| crystal | symmetry | functional | CBM effective mass [m_e] |
|---|---|---|---|
| Ba4TiN4 | P-1 | r2SCAN | 0.91 |